NbW3S8 (Pmm2)
functional: r2SCAN+rVV10
σ$_{abs}$/V for a small spherical nanoparticle in water at λ = 400–700 nm: 3.1 μm²/μm³
σ$_{abs}$/V for a small spherical nanoparticle in water at λ = 700–1350 nm: 0.93 μm²/μm³